First-principles data

Ba5PbS6 [C2/m]; r²SCAN+rVV10; band gap pressure coefficient -67.3 meV/GPa; calculated volume deformation potential of the band gap a_V 3.26 eV; calculated rate of change of the minimum vertical gap with the natural logarithm of volume 2.92 eV; bulk modulus −V(∂P/∂V) 48.4 GPa